Within BEEF-vdW, ordered Hg0.5Cd0.5S0.5Se0.5 [No. 186] is found to have a lowest optical phonon at the zone centre (negative if imaginary) of 18.74 cm⁻¹.
CoO4V [No. 12] (at a temperature of 600 K) was studied in r2SCAN+U, where its lattice thermal conductivity within one 100 nm grain (a) equals 6.5 W/(m K), its lattice thermal conductivity within one 100 nm grain (b) equals 9.2 W/(m K) and its lattice thermal conductivity within one 100 nm grain (c) equals 5.2 W/(m K).
the PtTeSe/MoTe2 vdW heterojunction was studied in r2SCAN+rVV10 with HSE06 band edges (remark: this method failed a lab check: barrier for holes), where its hole barrier from the lower sheet into the upper equals 0.321 eV.
Within r²SCAN, CuGe2As3 [Imm2] is found to have an interband ε2 (3 eV) of 16 and an interband ε2 (5 eV) of 15.
Within r2SCAN+rVV10, Fm-3m AcH2(111) on Pnma Ni2Si(101) is found to have a work of separation of 2.38 J/m², a shortest distance across of 1.59 Å and a contact potential of -2.76 eV.
Ca2OTe [P4/nmm] was studied in SCAN (remark: doubtful: it includes the strain energy of another functional's geometry), where its energy of formation equals -2.54 eV/atom.
Within HSE06 + spin-orbit coupling, hole-type charge carriers in orthorhombic AgInS2 is found to have a highest power factor over relaxation time (with a coefficient of at least 100 microvolt per K, 300 K) of 11 ×10¹⁰ W/(m K² s).
Within HSE, B on N's site in Si2ON2 [Cmc21] (remark: further charges may be stable) is found to have a transition level above valence band (-1/-2) of 5.11 eV and a transition level below conduction band (-1/-2) of 1.47 eV.